Computed values

Q: What does r2SCAN+rVV10 give for K₃Nb₂Se₁₁ [P2₁/c, No. 14]?
A: The energy above hull (E_hull) is 0.0 meV atom⁻¹, the atomization energy per atom is 3.76 eV/atom and the D_calc is 4.32 g/cm3.

Q: What does r2SCAN give for La3MgAl2 [P-3m1]?
A: The absorption cross section per particle volume (C_abs/V) for a small sphere immersed in water, 400 to 700 nm is 14 μm²/μm³ and the absorption cross section per particle volume (C_abs/V) for a small sphere immersed in water, 700 to 1350 nm is 3.6 μm²/μm³.

Q: What does r2SCAN give for YRhPd2B [P4/mmm]?
A: The Y 4d projected DOS at the Fermi level (states/eV per Y atom) is 0.35, the Rh 4d projected DOS at the Fermi level (states/eV per Rh atom) is 0.70, the Pd 4d projected DOS at the Fermi level (states/eV per Pd atom) is 0.40 and the B 2p projected DOS at the Fermi level (states/eV per B atom) is 0.75.

Q: What does r2SCAN give for Mg₂Sn₃ [R-3m, No. 166] (cell parameters taken from Mg₂In₃) (remark: doubtful)?
A: The electronic density of states near the Fermi level (within about 0.2 eV) is 0.468 states/eV per atom.

Q: What does r2SCAN+rVV10 with HSE06 band edges give for Ru(0001) (P6₃/mmc) on a ZnF₂(101) (P4₂/mnm) substrate (remark: this method failed a lab check: a barrier's change between two metals on one substrate)?
A: The Schottky barrier Φn is 2.02 eV and the Schottky barrier Φp is 4.14 eV.

Task: estimate the r2SCAN+rVV10 result for Hg₂TcF₅ [C2/m, No. 12].
Answer: transport spin polarisation 28 %

Q: What does r2SCAN with spin–orbit coupling give for NiRh₃Ge [Cmcm, No. 63]?
A: The Ni orbital moment for magnetization along the a axis is 0.046 Bohr magnetons and the μ_orb of Ni (spins ∥ b) is 0.054 Bohr magnetons.

Q: What does r2SCAN+rVV10 give for InSb(111)A (F-43m) on a CaMg₂N₂(0001) (P-3m1) substrate?
A: The work of separation per unit area is 0.775 J/m^2, the smallest cross-interface atomic separation is 2.31 Å and the potential step due to the interface dipole is 1.29 eV.

Task: estimate the MACE-MPA-0 (machine-learned potential) result for Mg2Cd2Hg2TeS5 [C2] (-3% uniaxial strain along [010]) (remark: without LO-TO splitting).
Answer: ω_max(Γ) 305 cm-1

Q: What does r2SCAN with spin–orbit coupling give for RbInHfF₆ [P-31c, No. 163]?
A: The spin-splitting energy ΔE (VB) is 0.00 meV, the valence-band spin-splitting constant is 0.00 eV Å, the conduction-electron spin splitting is 0.00 meV and the coefficient α of the linear-in-k spin splitting in the conduction band is 0.00 eV Å.

Task: estimate the r2SCAN result for CaAg2GaF8 [P2/m].
Answer: averaged Ag self-IFC 123 N/m, averaged Ca self-IFC 135 N/m, averaged Ga self-IFC 342 N/m and averaged F self-IFC 100 N/m

Task: estimate the r2SCAN result for Rb₂KTiOF₅ [I4mm, No. 107].
Answer: formation energy -3.29 eV/atom

Q: What does r2SCAN+rVV10 give for Li(111) (Im-3m) on an YOF(0001) (R-3m) substrate?
A: The smallest cross-interface atomic separation is 1.86 Å and the potential step due to the interface dipole is 1.14 eV.

Q: What does r2SCAN give for La₂ScPd₃Ga₄ [P-4m2, No. 115]?
A: The absorption cross section per particle volume (C_abs/V) for a small sphere immersed in water, 400 to 700 nm is 24 μm²/μm³ and the absorption cross section per particle volume (C_abs/V) for a small sphere immersed in water, 700 to 1350 nm is 4.9 μm²/μm³.

Q: What does r2SCAN give for Mn2Ni9Al [P4/mmm]?
A: The real relative permittivity (n² − k²) at 633 nm is -1.4 and the imaginary part of the dielectric function at 633 nm is 31.

Task: estimate the r2SCAN result for Cs₃Cd₂F₇ [I4/mmm, No. 139].
Answer: Vzz(Cd) -2.25 ×10²¹ V/m² and (Vxx − Vyy)/Vzz at the Cd site 0.00

Q: What does r2SCAN give for ordered In₀.₅Ga₀.₅P₀.₂₅Sb₀.₇₅ [P3m1, No. 156] (-1.6% strain applied along the [0001] axis)?
A: The lowest optical-branch frequency at the BZ center (negative for an imaginary mode) is 27.28 cm-1.

Q: What does r2SCAN give for La₂Cu₃GaAl₄ [P-4m2, No. 115]?
A: The La 5d projected DOS at the Fermi level (states/eV per La atom) is 0.81, the La 4f projected DOS at the Fermi level (states/eV per La atom) is 0.068, the Cu 3d projected DOS at the Fermi level (states/eV per Cu atom) is 0.10, the Ga 4s projected DOS at the Fermi level (states/eV per Ga atom) is 0.026, the Ga 4p projected DOS at the Fermi level (states/eV per Ga atom) is 0.22 and the Al 3p projected DOS at the Fermi level (states/eV per Al atom) is 0.34.

Q: What does r2SCAN+U give for Ge₂V₂O₇ [C2/c, No. 15]?
A: The rms atomic displacement of germanium per Cartesian direction at 298 K is 0.077 Å, the rms atomic displacement of vanadium per Cartesian direction at 298 K is 0.074 Å and the rms atomic displacement of oxygen per Cartesian direction at 298 K is 0.105 Å.

Task: estimate the r2SCAN result for ordered Ba₀.₅Sr₀.₅CO₃ [C2/c, No. 15] (at 300 kelvin).
Answer: 3rd-order/2nd-order force ratio in percent for thermal displacements with classical statistics 13

Task: estimate the r2SCAN result for HfTaN [P4/nmm, No. 129].
Answer: unscreened free-electron (Drude) plasma energy 5.12 eV, plasmonic FOM (−Re ε/Im ε) at 633 nm 0.37, fraction of incident sunlight absorbed by an opaque specimen 42 %, luminous transmittance T_lum for a 10 nm thin film 35 % and average interband dielectric loss factor ε″ over the 800–2500 nm band 27

Task: estimate the r2SCAN result for HoSeF [Pnma, No. 62].
Answer: stiffness coefficient c11 116 GPa, stiffness coefficient c12 47.3 GPa, stiffness coefficient c13 79.6 GPa, stiffness coefficient c22 159 GPa, stiffness coefficient c23 51.3 GPa and stiffness coefficient c33 115 GPa

Task: estimate the r2SCAN+SOC result for MnRuPtAl [F-43m, No. 216].
Answer: magnetic moment 1.02 μB per atom

Q: What does r2SCAN give for LiSc2Cl6 [R3]?
A: The Sc 3d electron count per atom (filled states) is 1.4, the centroid of the occupied Sc 3d PDOS (E_VBM = 0) is -4.01 eV, the Cl 3p electron count per atom (filled states) is 5.5 and the centroid of the occupied Cl 3p PDOS (E_VBM = 0) is -5.09 eV.

Task: estimate the Boltzmann equation in r2SCAN, with Ga's mass set to 27 result for Ga4As2O9 [Pbam] (temperature: 300, mass of: Ga, mass: 27.0).
Answer: coherence fraction κC/(κP + κC) at room temperature from r2SCAN BTE calculations with one element's mass modified 11.38 %, four-phonon scattering fraction for heat-carrying modes at room temperature from the Boltzmann transport equation with r2SCAN and an altered atomic mass for one element 21.2 %, phonon MFP at 50% κL accumulation at room temperature from the r2SCAN BTE with the atomic mass of one element modified 49.0 nm, lattice thermal conductivity along the a axis at room temperature from the Boltzmann transport equation in r2SCAN with the atomic mass of one element changed 4.94 W m⁻¹ K⁻¹, b-direction κph at room temperature from the Peierls–Boltzmann equation at the r²SCAN level, with one element assigned a different atomic mass 5.50 W m⁻¹ K⁻¹ and c-axis lattice thermal conductivity at room temperature from the Boltzmann transport equation in r2SCAN with the atomic mass of one element altered 7.54 W m⁻¹ K⁻¹

Q: What does r2SCAN+rVV10 give for BaSeF(10-1) surface [C2/m, No. 12] (Ba termination above Se, from the bulk band edges)?
A: The surface ionization potential (IP) is 4.22 eV.

Task: estimate the r2SCAN result for BiAl(AsO₃)(BO₃) [P2₁, No. 4].
Answer: magnetic moment 0.00 μB per atom

Q: What does SOGGA give for CsMgBiBr₆ [P312, No. 149]?
A: The K0 is 13 GPa.

Task: estimate the r2SCAN+rVV10 result for Hf₂AsSe₆ [C2/m, No. 12].
Answer: E_exf 17.3 meV/Å^2, E_exf per atom 69 meV atom⁻¹, E_exf (lower-energy stacking) 19.1 meV/Å^2, single-layer electronic density of states at the Fermi energy 0.29 per eV per atom and monolayer WF 6.03 eV

Q: What does r2SCAN give for CdSO4·H2O [P21/c] (at 300 K)?
A: The median vg of heat-carrying phonons is 2.0 km s⁻¹ and the median τ of heat-carrying phonons is 7.8 ps.

Q: What does r2SCAN give for Hf₂Zr₃N₄ [P-3m1, No. 164]?
A: The second-largest principal plasma energy ħω_p as a fraction of the largest is 1, the solar absorptance of a flat surface is 36 %, the T_vis (daylight, 10 nm thick film) is 44 %, the plasmonic FOM (−Re ε/Im ε) at 633 nm is 0.82, the R at 633 nm is 62 % and the polarization contrast in reflectance at 633 nm is 12 points.

Task: estimate the r2SCAN+rVV10 result for BaCu₂BiSb [P4/nmm, No. 129].
Answer: spectral position of the reflectivity minimum 700 nm and reflectivity at the dip 35 %